{"compound": "iodyl fluoride (IO2F)", "space_group": "P212121, No. 19", "method": "r²SCAN+rVV10", "electron density of states mass [m_e]": 1.7, "effective density of conduction states at 300 K [per cm³]": 5.8e+19, "distance to the next conduction band [eV]": 0.00, "hole mass [m_e]": 2.3, "hole density of states mass [m_e]": 3.6, "effective density of valence states at 300 K [per cm³]": 1.7e+20}